First-principles data

r²SCAN run on Al2B2AsBi3 (C2), at the lattice parameters of Ga2B2AsBi3 finished: lowest zone-center optical phonon frequency (negative if imaginary) = 63.17 cm^-1
r²SCAN run on β-V2Mg2O7, +1.6% axial strain in the [100] direction finished: lowest zone-center optical phonon frequency (negative if imaginary) = 65.97 cm^-1, direction-averaged optical dielectric constant = 3.774, polarization-averaged long-wavelength refractive index = 1.943
GGA-PBEsol run on Lu2O3 (P-3m1), at a pressure of 8 GPa finished: lowest zone-center optical phonon frequency (negative if imaginary) = 108.2 cm^-1, direction-averaged optical dielectric constant = 4.686, polarization-averaged long-wavelength refractive index = 2.165, birefringence n_∥ − n_⊥ relative to the optic axis = -0.030 [expt.: Lu2O3 (Ia-3) at ambient pressure: electronic permittivity 4, refractive index 1.93 (ceramic, at 532 nm)]
r²SCAN run on Zn2CdSe3 (P3m1), at a pressure of 1.5 GPa finished: lowest zone-center optical phonon frequency (negative if imaginary) = 35.11 cm^-1
GGA-PBEsol run on Mo2TaHf (P4/mmm) finished: lowest zone-center optical phonon frequency (negative if imaginary) = 92.40 cm^-1, ρ_ab (phonon-limited, 300 K) = 12.88 uOhm cm, phonon-induced electrical resistivity in the c direction at 300 K = 13.40 uOhm cm, electron-phonon coupling strength λ = 0.746, conduction-electron mean free path at 300 K = 4.812 nm
GGA-PBEsol run on WHfSi2C4 (P3m1) finished: lowest zone-center optical phonon frequency (negative if imaginary) = 50.45 cm^-1
r²SCAN run on Zn2HgBeMg2Te6 (C2), [100]–[010] shear strain: +6.75% finished: lowest zone-center optical phonon frequency (negative if imaginary) = 34.82 cm^-1, direction-averaged optical dielectric constant = 7.305, polarization-averaged long-wavelength refractive index = 2.703
LDA run on Sn2CaSe3 (P-3m1) finished: lowest zone-center optical phonon frequency (negative if imaginary) = 60.90 cm^-1
r²SCAN run on InZnSc2 (P4/mmm) finished: lowest zone-center optical phonon frequency (negative if imaginary) = 114.2 cm^-1
HSE run on rock-salt CdS (Fm-3m), [001] axis strained by +4.5%, remaining dimensions unchanged finished: lowest zone-center optical phonon frequency (negative if imaginary) = -59.41 cm^-1
r²SCAN run on InNiF6 (R-3) finished: lowest zone-center optical phonon frequency (negative if imaginary) = 138.2 cm^-1
r²SCAN run on D019 Ir3Mo, ε_biax = +0.75% in the (0001) plane finished: lowest zone-center optical phonon frequency (negative if imaginary) = 97.27 cm^-1